Calculated properties

We ran GFN1-xTB (tight binding) on TaW2MoS8 (Pmm2, #25) and found that its unit cell volume is 203.3 Å³, its number of formula units Z is 1 and its volume per atom is 16.94 Å³.

When Hg2GeTe4 (I-4, #82) is calculated with optB88-vdW, the unit cell volume (Z = 2) is 484.3 Å³.

When CsAuHgO2 (Cmme, #67) is calculated with MACE-MPA-0 (machine-learned potential), the unit cell volume is 467.2 Å³ and the number of formula units Z is 4.

When MgGa2HfO6 (R3, #146) is calculated with PBEsol, the unit cell volume (hexagonal axes, Z = 3) is 315.6 Å³.

When Al5PAs4 (Imm2, #44) is calculated with PBE, the unit cell volume is 459.4 Å³ and the number of formula units Z is 2.

We ran r2SCAN on LaCuSi (P-6m2, #187) and found that its unit cell volume is 64.27 Å³ and its number of atoms in the cell is 3.

When Mg3ZnTe4 (P-43m, #215) is calculated with r2SCAN, the unit cell volume is 259.3 Å³ and the number of formula units Z is 1.

When Ag3PS4 (Pmn21, #31) is calculated with PET-OMAD-S+D3(BJ) (machine-learned potential), the unit cell volume (16 atoms) is 312.5 Å³.

When Ba2AgAuSb2 (Pc, #7) is calculated with HISS, the unit cell volume is 379.0 Å³ and the number of atoms in the cell is 12.

When LaH3 (Fm-3m) is calculated with PET-OMAD-S (machine-learned potential), the unit cell volume is 167.0 Å³, the number of formula units Z is 4 and the volume per atom is 10.44 Å³.

When CaMgHf2P4 (P4/mmm) is calculated with PBE, the unit cell volume is 155.2 Å³ and the number of atoms in the cell is 8.

We ran r2SCAN+SOC on Mg2AuAg (Fm-3m, #225) and found that its unit cell volume (Z = 4) is 280.7 Å³.

When CsNaH2I4 (I422, #97) is calculated with r2SCAN, the unit cell volume is 601.8 Å³ and the number of atoms in the cell is 16.

We ran r2SCAN on GaNi2Al (Fm-3m, #225) and found that its unit cell volume is 188.8 Å³, its number of formula units Z is 4 and its volume per atom is 11.80 Å³.

When TaMo2Cu6Al3 (Cmmm, #65) is calculated with HSE06, the unit cell volume (24 atoms) is 322.1 Å³.

We ran HSE06 on InNb3O9 (P21, #4) and found that its unit cell volume (26 atoms) is 318.8 Å³.

We ran HSE06 on La2YMn4Sn4 (Immm) (remark: not the ground state) and found that its unit cell volume is 545.9 Å³ and its number of formula units Z is 2.

We ran r2SCAN on Zr2GeN (P63/mmc) and found that its unit cell volume (8 atoms) is 126.9 Å³ and its volume per atom is 15.86 Å³.

We ran PBEsol+D3(BJ) on MgLa2SiO6 (I4/m, #87) and found that its unit cell volume is 214.6 Å³, its number of atoms in the cell is 20 and its volume per atom is 10.73 Å³.

We ran HSE06 on Al3BP3As (Pmm2, #25) and found that its unit cell volume is 298.1 Å³ and its number of formula units Z is 2.

We ran MACE-MPA-0 (machine-learned potential) on BiAlPAs (Cm, #8) and found that its unit cell volume (16 atoms) is 435.6 Å³ and its volume per atom is 27.22 Å³.

When Rb3Y18Sn4Se17 (C2/m, #12) is calculated with PBEsol, the unit cell volume (84 atoms) is 2187 Å³.

We ran r2SCAN+U on AuWSbO6 (C2/c, #15) and found that its unit cell volume is 501.1 Å³, its number of atoms in the cell is 36 and its volume per atom is 13.92 Å³.

When Ag(AsF6)2 (P-1) is calculated with r2SCAN+rVV10, the unit cell volume is 189.5 Å³ and the number of atoms in the cell is 15.

We ran PBE+D3(BJ) on Ga4TeSe2S (P3m1, #156) and found that its unit cell volume is 199.4 Å³ and its number of formula units Z is 1.

We ran r2SCAN on CaAg (Cmcm, #63) and found that its unit cell volume (8 atoms) is 215.1 Å³.

We ran r2SCAN on NaSbP2S6 (P21, #4) and found that its unit cell volume is 475.0 Å³ and its number of atoms in the cell is 20.

When TiNbMo4 (P-3m1, #164) is calculated with HSE06, the unit cell volume (Z = 1) is 94.50 Å³ and the volume per atom is 15.75 Å³.

When Pd12P2H5 (Pmm2, #25) is calculated with r2SCAN, the unit cell volume is 223.1 Å³ and the number of formula units Z is 1.

We ran vdW-DF-cx on AuZn2 (I4/mmm) and found that its unit cell volume (6 atoms) is 89.22 Å³.

We ran PET-OMat-S (machine-learned potential) on YScAlInN4 (Pmm2) and found that its unit cell volume (Z = 1) is 95.83 Å³ and its volume per atom is 11.98 Å³.

We ran r2SCAN+rVV10 on Fr2HgSe (Fm-3m, #225) and found that its unit cell volume is 645.9 Å³ and its number of atoms in the cell is 16.